Calculated properties

r2SCAN gives Ti2PtGa in P4/mmm, #123 a volume dependence of the magnetic moment, ∂ln m/∂ln V of 0.87 and a K of 159 GPa.